{"compound": "Ga4NPAs2", "space_group": "I-42m", "method": "GFN1-xTB (tight binding)", "cell volume [Å³]": 324.9, "number of atoms in the cell": 16}
{"compound": "Cd17Ge2Te17", "space_group": "Pmm2", "method": "r2SCAN+rVV10", "cell volume (Z = 1) [Å³]": 1222}
{"compound": "cesium scandium thorium sulfide CsSc3Th2S6", "space_group": "R-3m", "method": "r²SCAN", "cell volume (hexagonal axes) [Å³]": 814.0, "number of formula units Z": 3}
{"compound": "rubidium zinc oxide Rb2ZnO2", "space_group": "I4/mmm", "method": "PBEsol+D3(BJ)", "cell volume [Å³]": 209.2, "number of formula units Z": 2}